Calculated properties

Crystal & Symmetry & Case & Method & Result \\
\hline
La3IrPd2Sn3 intermetallic & P-62m, hexagonal & - & r2SCAN & E above hull 0.0 meV per atom; cohesion energy 5.07 eV/atom; total density of states (TDOS) at E_F 0.34 per eV per atom; Sommerfeld constant without mass enhancement 7.29 mJ/(mol K²); density 9.16 g/cc; formation energy with SOC -0.969 eV/atom \\
Co3PtN & Pm-3m & +1% biaxial strain in the (001) plane & PBEsol+DMFT & electronic specific heat coefficient 92.50 mJ/(mol K²) \\
Nb6RhAl & Pm-3 & - & r2SCAN & E above hull 12 meV per atom; cohesion energy 6.24 eV/atom; total density of states (TDOS) at E_F 0.95 per eV per atom; Sommerfeld constant without mass enhancement 17.92 mJ/(mol K²); density 8.30 g/cc \\
CuAl2Ru2 & P4/m & 1 + 1 superlattice & PBEsol+DMFT & electronic specific heat coefficient 10.660 mJ/(mol K²) \\
Pt4CoNi intermetallic & P4/nmm, tetragonal & +3% shear strain between [110] and [001] & PBEsol+DMFT & electronic specific heat coefficient 69.78 mJ/(mol K²) \\
titanium bismuth antimonide (Ti6BiSb) & Amm2, orthorhombic & - & r2SCAN & E above hull 27 meV per atom; cohesion energy 4.41 eV/atom; total density of states (TDOS) at E_F 0.66 per eV per atom; Sommerfeld constant without mass enhancement 12.48 mJ/(mol K²); density 7.04 g/cc; formation energy with SOC -0.272 eV/atom \\
yttrium manganese iridium phosphide (Y2MnIr4P3) & P-4m2, tetragonal & - & r2SCAN & E above hull 46 meV per atom; cohesion energy 6.06 eV/atom; total density of states (TDOS) at E_F 0.37 per eV per atom; Sommerfeld constant without mass enhancement 8.7 mJ/(mol K²); density 11.25 g/cc; formation energy with SOC -1.033 eV/atom \\
SrLaCoH6 & F-43m & (110) surface, 5.1 Å film & PBEsol+DMFT & electronic specific heat coefficient 10.818 mJ/(mol K²) \\
Cu2HfIn intermetallic & P6_3/mmc, hexagonal & - & r2SCAN & E above hull 0.0 meV per atom; cohesion energy 4.35 eV/atom; total density of states (TDOS) at E_F 0.31 per eV per atom; Sommerfeld constant without mass enhancement 2.96 mJ/(mol K²); density 10.64 g/cc; formation energy with SOC -0.214 eV/atom \\
Heusler Au2TiIn & - & - & r2SCAN & E above hull 79 meV per atom; cohesion energy 3.82 eV/atom; total density of states (TDOS) at E_F 0.38 per eV per atom; Sommerfeld constant without mass enhancement 3.56 mJ/(mol K²); density 12.78 g/cc; formation energy with SOC -0.359 eV/atom \\
TeSe & C2, monoclinic & - & PBEsol & mean linear expansion coefficient α at room temperature 17.98 ppm/K; Grüneisen parameter at room temperature 1.038; C_p at room temperature 49.48 J/(mol K); entropy S at T = 298.15 K 89.76 J/(mol K) \\
calcium lanthanum silicide (CaLaSi3) & Cmcm, orthorhombic & - & r2SCAN & E above hull 13 meV per atom; cohesion energy 4.66 eV/atom; total density of states (TDOS) at E_F 0.43 per eV per atom; Sommerfeld constant without mass enhancement 5.10 mJ/(mol K²); density 3.90 g/cc \\